Calculated properties

| compound | space group | case | method | remark | result |
|---|---|---|---|---|---|
| monoclinic Sc8C2O | No. 12 | - | HSEsol | - | electronic density of states near the Fermi level (within about 0.4 eV) 0.774 states/eV per atom |
| TiAl3 (001) [I4/mmm]/Bi2Te3 (0001) [R-3m] stack | - | - | r2SCAN+rVV10 | - | shortest film–substrate distance 2.70 Å |
| triclinic yttrium palladium fluoride YPdF6 | No. 2 | - | r2SCAN | - | E_form -2.88 eV/atom |
| cubic intermetallic ScCoIrAl | No. 216 | - | r2SCAN | - | density of states at the Fermi level with spin-orbit coupling 0.12 per eV per atom; E_coh with spin-orbit coupling 5.42 eV/atom |
| orthorhombic ordered Mg0.5Zn0.5O | No. 26 | - | r2SCAN | - | lowest Γ-point phonon frequency excluding acoustic modes (imaginary reported as negative) 99.43 cm⁻¹; directionally averaged lattice thermal conductivity κ_L at 300 K 33.09 W/m·K; isotropic average of the lattice thermal conductivity tensor at 300 K in the absence of isotopic disorder 35.51 W/m·K |
| monoclinic calcium nickel rhodium oxide CaNiRhO4 | No. 15 | - | HSE06 | - | computed minimum vertical gap between the valence and conduction bands 1.13 eV |
| AlMoO3 | P21/m | - | r2SCAN+U | - | D_calc 4.76 g cm⁻³; E_hull (compound itself excluded from the hull) 89 meV/atom |
| hexagonal intermetallic PuPtIn | No. 189 | - | r2SCAN | - | density of states at the Fermi level 0.96 per eV per atom |
| Ba2Ir3O9 | I23 | - | r2SCAN | - | rms vibrational amplitude of barium along a single axis at T = 0 K 0.039 Å; rms vibrational amplitude of iridium along a single axis at T = 0 K 0.026 Å; rms vibrational amplitude of oxygen along a single axis at T = 0 K 0.054 Å |
| trigonal zirconium niobium vanadium nitride Zr2Nb2VN5 | No. 156 | on the lattice of Ta2Nb2VN5 | WC | - | electronic density of states near the Fermi level (within about 0.2 eV) 0.341 states/eV per atom |
| TaO2 (100) [P42/mnm]/MgAl2O4 (111) [Fd-3m] stack | - | - | r2SCAN+rVV10 | this method failed a lab check: work of separation | work of separation 2.41 J m⁻² |
| Ba2Fe2As2N | C2/m | - | r2SCAN | - | occupation n_5p per Ba atom 6.0; centre of gravity of the occupied Ba 5p states with respect to the top of the valence band -13.27 eV; occupation n_3d per Fe atom 6.5; centre of gravity of the occupied Fe 3d states with respect to the top of the valence band -2.99 eV; occupation n_4s per As atom 1.8; centre of gravity of the occupied As 4s states with respect to the top of the valence band -10.50 eV |
| orthorhombic titanium gallium germanide Ti2GaGe3 | No. 38 | - | r2SCAN | - | mean atomic volume 15.9 Å³/atom |
| Ca/Si (001) Schottky junction | - | - | r2SCAN | - | interface energy -0.514 J m⁻² |
| tetragonal intermetallic Hf2ZrPt9 | No. 123 | - | r2SCAN | - | computed bandgap 0.00 eV |
| 2H-WSe2 | P63/mmc | - | r2SCAN+rVV10 | - | mean linear thermal expansivity at 1000 K 8.0 ppm/°C; mean linear thermal expansivity at 1300 K 8.0 ppm/°C |
| YRh2Sn | I4/mmm | - | PET-OMAD-S (machine-learned potential) | - | lowest Γ-point phonon frequency excluding acoustic modes (imaginary reported as negative) 120.3 cm⁻¹ |
| orthorhombic zirconium gallium hydride ZrGaH | No. 62 | - | r2SCAN | - | imaginary part of the dielectric constant due to interband transitions at 0.5 eV 60; imaginary part of the dielectric constant due to interband transitions at 0.75 eV 47; imaginary part of the dielectric constant due to interband transitions at 1 eV 35; imaginary part of the dielectric constant due to interband transitions at 1.25 eV 29; imaginary part of the dielectric constant due to interband transitions at 1.5 eV 25; imaginary part of the dielectric constant due to interband transitions at 2 eV 20 |
| SrNi2(PO4)2 | P-1 | - | r2SCAN+U | - | mean Bader effective charge Q_B of Sr 1.71 e; mean Bader effective charge Q_B of Ni 1.39 e; mean Bader effective charge Q_B of P 3.86 e; mean Bader effective charge Q_B of O -1.53 e |
| monoclinic intermetallic Sr2MgZn2 | No. 15 | - | r2SCAN | - | CIE 1976 lightness 89; redness (a*) -3; b* (CIELAB color) 11; CIELAB chroma C* 11 |
| (010) monoclinic rubidium iron oxide Rb4Fe2O5 surface | No. 15 | terminated by Rb over Rb and 2 O | r2SCAN+U | - | Δz of surface Rb (positive away from the slab center) -0.40 Å |
| trigonal potassium thallium manganese chloride KTl3Mn2Cl9 | No. 164 | - | r2SCAN | - | ⟨μ_spin(Mn)⟩ including induced moments 4.49 μB |
| orthorhombic intermetallic Zr5NbRu6 | No. 71 | - | r2SCAN | - | elastic constant C11 305 GPa; elastic constant C12 127 GPa; elastic constant C13 169 GPa; elastic constant C22 351 GPa; elastic constant C23 126 GPa; elastic constant C33 307 GPa |
| YbIn (100) [Pm-3m]/ThN (100) [Fm-3m] stack | - | - | r2SCAN+rVV10 | - | work of separation 2.16 J m⁻²; shortest film–substrate distance 2.37 Å; Φ(YbIn) − Φ(ThN) 0.51 eV |
| Hf4C2SbAs | P-6m2 | - | r2SCAN | - | Hf 5d PDOS at E_F (states/eV/Hf atom) 0.63; C 2p PDOS at E_F (states/eV/C atom) 0.16; Sb 5s PDOS at E_F (states/eV/Sb atom) 0.050; Sb 5p PDOS at E_F (states/eV/Sb atom) 1.00; As 4s PDOS at E_F (states/eV/As atom) 0.014; As 4p PDOS at E_F (states/eV/As atom) 0.35 |
| tetragonal barium neptunium oxide Ba3Np2O7 | No. 139 | - | r2SCAN+U | - | mean atomic volume 18.4 Å³/atom |
| tetragonal thulium titanium germanide TmTiGe | No. 129 | - | r2SCAN+DMFT at 600 K with a fixed double counting, paramagnetic | 4f levels left out; 4f moments left out | paramagnetic DMFT band gap 0.0 eV; mass renormalisation factor within DMFT 1.25; maximum root-mean-square z component of the instantaneous local moment in DMFT 1.62 μB; largest long-lived local moment of the paramagnet along a single axis from dynamical mean-field theory 0.30 μB |
| MgO (100) [Fm-3m]/CdTe (100) [F-43m] stack | - | - | r2SCAN+rVV10 | - | work of separation 0.424 J m⁻²; shortest film–substrate distance 2.40 Å; interface dipole Δ -1.16 eV |
| β-NaBH4 | No. 137 | lithium interstitial | r2SCAN with HSE06 band edges | further charges may be stable | photoluminescence linewidth at 300 K for recombination of a valence-band hole with the defect in charge state 0 0.73 eV |
| monoclinic yttrium indium aluminum nitride Y2InAlN4 | No. 6 | neutral vacant indium site, 32-atom cell | GW (G₀W₀@HSE06) | doubtful | computed max. energy gap near E_F 1.604 eV; computed occupied-unoccupied gap 1.604 eV |
| orthorhombic lanthanum zirconium sulfide LaZrS3 | No. 63 | - | r2SCAN | - | CIE 1976 lightness 49; redness (a*) 7; b* (CIELAB color) -14; CIELAB chroma C* 16 |
| melt-quenched amorphous Cu51La49 | - | - | r2SCAN | a learned potential made the glass | harmonic heat capacity at 500 K 0.246 J/(g K); harmonic heat capacity at 600 K 0.247 J/(g K) |